Simulation summary

Compound  Space group  Theory  Result
YScZrO5  P21/c  r²SCAN  unit-cell volume 803.2 Å³; number of formula units Z 8
Ta$_{2}$YScO$_{8}$  C2  SevenNet-l3i5 (machine-learned potential)  unit-cell volume (Z = 2) 287.8 Å³
VAcGe$_{3}$  P6$_{3}$/mmc  GGA-PBEsol  unit-cell volume 197.0 Å³; number of atoms in the cell 10; volume per atom 19.70 Å³
Ga$_{3}$In$_{3}$AsSb$_{5}$  Cm  PET-OMat-S (machine-learned potential)  unit-cell volume 769.1 Å³; number of atoms in the cell 24
Cu2GeAs2  I-42d  r²SCAN  unit-cell volume 371.8 Å³; number of formula units Z 4
SnMoW  I4/mmm  HSE12s  unit-cell volume 220.6 Å³; number of atoms in the cell 12; volume per atom 18.39 Å³
AgIn$_{2}$Au$_{6}$  C2/m  PET-MAD-S 1.6 (machine-learned potential)  unit-cell volume (18 atoms) 339.0 Å³; volume per atom 18.83 Å³
SnO$_{2}$  I4/m  rigid-ion Morse (force field)  unit-cell volume (Z = 8) 361.2 Å³